| Compound | Symmetry | Case | Method | Remark | net magnetic moment μ [μ_B/atom] | lab value |
|---|---|---|---|---|---|---|
| Cr2 Mo3 O12 | R-3c, no. 167 | - | r2SCAN+U | - | 0.00 | - |
| Ir6 Mn1 Mo1 | P-6m2, no. 187 | FM configuration | rev-vdW-DF2 | - | 0.30 | - |
| Ga1 Mn4 Si4 Zn3 | Amm2, no. 38 | - | HSE06 hybrid DFT | - | 1.21 | - |
| K2MnS2 | Ibam | - | r2SCAN+rVV10 | - | 0.00 | - |
| Co2 Ta1 | Fd-3m, no. 227 | - | HSE06 hybrid DFT | - | 0.72 | - |
| Sc5 Te1 | P4/mmm, no. 123 | - | r2SCAN meta-GGA | - | 0.06 | - |
| L12 FePd3 | Pm-3m, no. 221 | pressurized to 7.5 GPa | DFT (PBEsol) | - | 1.07 | FePd3 (Cu3Au type, Pm-3m) at ambient pressure: saturation moment per atom = 1.1 μB (atomically ordered, low temperature) |
| ordered LaMnGe0.5Si0.5 | P4mm, no. 99 | - | r2SCAN meta-GGA | - | 0.00 | - |
| K1 Na2 Sb1 Se3 | P213, no. 198 | - | r2SCAN+rVV10 | - | 0.00 | - |
| Ca1 Cu4 In1 | F-43m, no. 216 | - | r2SCAN meta-GGA | - | 0.00 | - |
| As1 Mn1 O5 Zn1 | Pnma, no. 62 | - | r2SCAN+U | - | 0.50 | - |
| Al2 Pu1 Si2 | Imma, no. 74 | - | r2SCAN meta-GGA | - | 0.00 | - |
| RbCuPuTe3 | Cmcm | - | r2SCAN+rVV10 | - | 0.00 | - |
| Fe3 Ge1 Mn2 | P63/mmc, no. 194 | - | r2SCAN meta-GGA | the magnetic order is undecided | 2.40 | - |
| Al3 Hf1 Si1 | I-4m2, no. 119 | - | r2SCAN meta-GGA | - | 0.00 | - |
| Ba7 Bi1 S5 | Cmcm, no. 63 | - | r2SCAN+rVV10 | - | 0.07 | - |